GGA-PBEsol run on BiEr2Se [R-3m] finished: unit cell volume (hexagonal axes, Z = 3) = 327.7 Å³
SevenNet-0 (machine-learned potential) run on ScAgCs2Cl6 [Fm-3m] finished: unit cell volume (40 atoms) = 1194 Å³, volume per atom = 29.86 Å³
LDA run on zinc-blende SiGe [F-43m] finished: unit cell volume = 164.7 Å³, number of atoms in the cell = 8
PET-OMAD-S (machine-learned potential) run on Pb3Zn2Sn3S8 [Cm] finished: unit cell volume = 720.2 Å³, number of atoms in the cell = 32, volume per atom = 22.51 Å³
r²SCAN run on kingstonite (Rh3S4) finished: unit cell volume (Z = 6) = 671.2 Å³
r²SCAN run on Y2Ge [Pnma] finished: unit cell volume = 311.8 Å³, number of atoms in the cell = 12
MACE-MPA-0+D3(BJ) (machine-learned potential) run on elpasolite LaLiCs2Cl6 finished: unit cell volume (40 atoms) = 1213 Å³
HSE06 run on LuLaO3 [P3m1] finished: unit cell volume (5 atoms) = 73.05 Å³
GGA-PBEsol run on tetragonal InLiO2 finished: unit cell volume (Z = 4) = 174.4 Å³
HSE06 run on Ru2CaGeAs [I4mm] finished: unit cell volume (Z = 2) = 178.0 Å³, volume per atom = 17.80 Å³
CHGNet 0.3.0 (machine-learned potential) run on Fe4SiGeO8 [F-43m] finished: unit cell volume = 602.8 Å³, number of formula units Z = 4, volume per atom = 10.76 Å³
PET-OMat-S (machine-learned potential) run on Si2GeO6 [C222] finished: unit cell volume = 268.0 Å³, number of atoms in the cell = 18, volume per atom = 14.89 Å³
HISS run on Ta2Hf [P6/mmm] finished: unit cell volume = 59.91 Å³, number of atoms in the cell = 3
GGA-PBEsol run on AuCa3N [Pm-3m] finished: unit cell volume = 108.3 Å³, number of formula units Z = 1
r²SCAN run on Ga3Ba2Si [P6/mmm] finished: unit cell volume (Z = 2) = 333.7 Å³, volume per atom = 27.80 Å³
r²SCAN+rVV10 run on Ba6P3Br2Cl [P-3m1] finished: unit cell volume = 433.7 Å³, number of atoms in the cell = 12
HSE06 run on HfRh2Zn [P4/mmm] finished: unit cell volume = 60.21 Å³, number of atoms in the cell = 4
r²SCAN+rVV10 run on NiSi3P4 [I-42m] finished: unit cell volume (Z = 2) = 275.5 Å³, volume per atom = 17.22 Å³
LDA run on hexagonal close-packed Cu finished: unit cell volume (2 atoms) = 21.99 Å³
PBE+D3(BJ) run on BiSbI6 [R3] finished: unit cell volume (hexagonal axes) = 990.2 Å³, number of atoms in the cell = 24, volume per atom = 41.26 Å³
WC run on InAlS3 [R3c] finished: unit cell volume (hexagonal axes, 30 atoms) = 588.5 Å³
GGA-PBE run on V5Re2B8 [Immm] finished: unit cell volume = 272.1 Å³, number of formula units Z = 2
GGA-PBEsol run on TaZr2NbO8 [P-4m2] finished: unit cell volume (12 atoms) = 128.1 Å³, volume per atom = 10.68 Å³
PET-MAD-S 1.6 (machine-learned potential) run on In5AlP6 [C2/m] finished: unit cell volume (Z = 2) = 478.1 Å³
r²SCAN+rVV10 run on EuO2H2I [P2_1/m] finished: unit cell volume (12 atoms) = 177.8 Å³
r²SCAN run on Sn2RuSc [Cmcm] finished: unit cell volume (16 atoms) = 323.8 Å³
r²SCAN run on VSnO4 [I41md] finished: unit cell volume (Z = 4) = 262.8 Å³
GGA-PBE run on ordered In0.5Ga1.5O3 [R3] finished: unit cell volume (hexagonal axes, 30 atoms) = 325.1 Å³, volume per atom = 10.84 Å³
SevenNet-0 (machine-learned potential) run on Zn2VNb3C2 [P3m1] finished: unit cell volume = 113.6 Å³, number of formula units Z = 1, volume per atom = 14.20 Å³
GGA-PBEsol run on Al5InN2As4 [Pmm2] finished: unit cell volume = 223.5 Å³, number of formula units Z = 1
vdW-DF2 run on RuMoNb2 [P4/mmm] finished: unit cell volume = 69.60 Å³, number of atoms in the cell = 4, volume per atom = 17.40 Å³
PET-OMat-S (machine-learned potential) run on ThCr2Si2-type Pd2BaAs2 finished: unit cell volume = 216.3 Å³, number of formula units Z = 2